KAsO3 (space group R-3) by PBEsol → conventional cell volume (hexagonal axes) 398.7 Å³, number of atoms in the cell 30
Th3P4-type Pa₃As₄ by r2SCAN → conventional cell volume (Z = 4) 636.2 Å³
KCr₂F₆ (space group P4mm) by r²SCAN+U → conventional cell volume 127.4 Å³, number of formula units Z 1
YF₃ (space group P-3m1) by HSE06 → conventional cell volume 58.60 Å³, number of formula units Z 1
Be₂Si (space group Fm-3m) by PBEsol → conventional cell volume 145.6 Å³, number of formula units Z 4, volume per atom 12.13 Å³
NiZnGa (space group Pmmm) by PBEsol → conventional cell volume 43.87 Å³, number of atoms in the cell 3
TiNi₂Al₅ (space group Cm) by r²SCAN+rVV10 → conventional cell volume 221.9 Å³, number of atoms in the cell 16
KBa₂O₆I (space group Fm-3m) by WC → conventional cell volume 646.9 Å³, number of formula units Z 4, volume per atom 16.17 Å³
InGaAl2Sb4 (space group Amm2) by PET-MAD-S 1.6 (machine-learned potential) → conventional cell volume 491.2 Å³, number of atoms in the cell 16
Ni by PBEsol → conventional cell volume (4 atoms) 41.47 Å³, volume per atom 10.37 Å³
La2TaNb3Ir4 (space group C222) by HSEsol+SOC → conventional cell volume 411.8 Å³, number of atoms in the cell 20
CoPtSi₂ (space group Pmc2₁) by PBEsol → conventional cell volume (8 atoms) 104.4 Å³
YSc₂N₃ (space group P-3m1) by rSCAN → conventional cell volume (Z = 1) 74.70 Å³
TaMnIrNi (space group Pmmm) by r2SCAN (remark: doubtful) → conventional cell volume (4 atoms) 54.97 Å³
CuNi2(HPO4)2(OH)2 (space group P21/c) by r2SCAN → conventional cell volume 358.0 Å³, number of atoms in the cell 38
K₃SnS₃ (space group C2/m) by r²SCAN+rVV10 → conventional cell volume 844.8 Å³, number of formula units Z 4